First-principles data

Task: estimate the r2SCAN+rVV10 with HSE06 band edges result for the point defect v<sub>Se</sub> in monoclinic BaSe<sub>2</sub> (barium diselenide) in No. 15.
Answer: (0/2-) thermodynamic transition level above the valence band edge 1.18 eV and (0/2-) thermodynamic transition level below the conduction band edge 0.46 eV

Q: What does r2SCAN with HSE06 band edges give for As-site C in LaYZn2As2O2 in P4mm (1b (0.5, 0.5, 0.8))?
A: The (0/-) thermodynamic transition level above the valence band edge is 0.01 eV and the (0/-) thermodynamic transition level below the conduction band edge is 1.56 eV.

Q: What does r2SCAN+rVV10 with HSE06 band edges give for the point defect Fe<sub>Mg</sub> in cubic Y<sub>2</sub>MgSe<sub>4</sub> in No. 227?
A: The (+/0) thermodynamic transition level above the valence band edge is 0.93 eV and the (+/0) thermodynamic transition level below the conduction band edge is 1.24 eV.

Task: estimate the hybrid DFT (HSE06) result for the point defect As<sub>S</sub> in monoclinic RhSnS in No. 14.
Answer: (0/-) thermodynamic transition level above the valence band edge 0.00 eV and (0/-) thermodynamic transition level below the conduction band edge 0.55 eV

Task: estimate the r2SCAN with HSE06 band edges result for the point defect Sn<sub>i</sub> in orthorhombic MgSn<sub>2</sub>O<sub>5</sub> in No. 63 (remark: further charges may be stable).
Answer: (2+/+) thermodynamic transition level above the valence band edge 3.41 eV, (2+/+) thermodynamic transition level below the conduction band edge 0.19 eV, (+/0) thermodynamic transition level above the valence band edge 3.55 eV and (+/0) thermodynamic transition level below the conduction band edge 0.05 eV

Q: What does r2SCAN+rVV10 with HSE06 band edges give for the point defect H<sub>i</sub> in monoclinic InGa<sub>2</sub>Sb<sub>3</sub> in No. 9?
A: The (+/-) thermodynamic transition level above the valence band edge is 0.41 eV and the (+/-) thermodynamic transition level below the conduction band edge is 0.24 eV.

Task: estimate the DD-RSH-CAM result for the point defect P<sub>Nb</sub> in ferroelectric LN.
Answer: (4+/2+) thermodynamic transition level above the valence band edge 2.31 eV, (4+/2+) thermodynamic transition level below the conduction band edge 3.90 eV, (2+/0) thermodynamic transition level above the valence band edge 2.70 eV and (2+/0) thermodynamic transition level below the conduction band edge 3.50 eV

Q: What does r2SCAN with HSE06 band edges give for the point defect Sb<sub>Sn</sub> in monoclinic Zn<sub>2</sub>Sn<sub>2</sub>As<sub>3</sub>N in No. 5?
A: The (+/0) thermodynamic transition level above the valence band edge is 0.28 eV and the (+/0) thermodynamic transition level below the conduction band edge is 0.00 eV.

Q: What does r2SCAN with HSE06 band edges give for the point defect H<sub>i</sub> in monoclinic Sm<sub>2</sub>CoScO<sub>6</sub> in No. 14 (remark: 4f levels left out)?
A: The (+/0) thermodynamic transition level above the valence band edge is 3.01 eV and the (+/0) thermodynamic transition level below the conduction band edge is 1.29 eV.

Task: estimate the DD-RSH-CAM result for the point defect Li<sub>Ca</sub> in tetragonal Ca<sub>3</sub>Al<sub>2</sub>O<sub>6</sub> (tricalcium aluminate) in No. 139 (on the 4e position, fractional coordinates 0, 0, 0.18) (remark: further charges may be stable).
Answer: (0/-) thermodynamic transition level above the valence band edge 1.11 eV and (0/-) thermodynamic transition level below the conduction band edge 4.77 eV

Q: What does hybrid DFT (HSE06) give for the point defect I<sub>Se</sub> in monoclinic LaSe<sub>2</sub> (lanthanum diselenide) in No. 14 (on the 4e position, fractional coordinates 0.5, 0.68, 0.38) (remark: further charges may be stable)?
A: The (+/0) thermodynamic transition level above the valence band edge is 0.68 eV and the (+/0) thermodynamic transition level below the conduction band edge is 0.00 eV.

Task: estimate the r2SCAN with HSE06 band edges result for Si vacancy in tetragonal SiS2 in I-42d (remark: further charges may be stable).
Answer: (2-/3-) thermodynamic transition level above the valence band edge 3.73 eV, (2-/3-) thermodynamic transition level below the conduction band edge 0.47 eV, (3-/4-) thermodynamic transition level above the valence band edge 3.81 eV and (3-/4-) thermodynamic transition level below the conduction band edge 0.40 eV

Q: What does PBE0 give for Sn on In's site next to W on In's site in InGaZnO4 in P2/m (an ordered alloy) (remark: at or just beyond a band edge in HSE06)?
A: The (2+/+) thermodynamic transition level above the valence band edge is 3.38 eV and the (2+/+) thermodynamic transition level below the conduction band edge is 0.31 eV.

Task: estimate the r2SCAN+rVV10 with HSE06 band edges result for the point defect F<sub>Se</sub> in orthorhombic ordered Hg<sub>0.25</sub>Cd<sub>0.75</sub>Se in No. 31 (on the 4b lattice site at 0.25, 0.67, 0.63).
Answer: (+/0) thermodynamic transition level above the valence band edge 1.13 eV, (+/0) thermodynamic transition level below the conduction band edge 0.01 eV, (0/-) thermodynamic transition level above the valence band edge 1.13 eV and (0/-) thermodynamic transition level below the conduction band edge 0.01 eV

Task: estimate the hybrid DFT (HSE06) result for the point defect Pm<sub>Cd</sub> in wurtz-stannite Ag<sub>2</sub>CdGeS<sub>4</sub> (remark: further charges may be stable; 4f levels left out).
Answer: (+/0) thermodynamic transition level above the valence band edge 1.73 eV and (+/0) thermodynamic transition level below the conduction band edge 0.03 eV

Q: What does r2SCAN with HSE06 band edges give for F on O's site in Ba4Ti3O10 in Fmm2 (site 8c at 0 0.2 0.52)?
A: The (+/0) thermodynamic transition level above the valence band edge is 3.37 eV and the (+/0) thermodynamic transition level below the conduction band edge is 0.47 eV.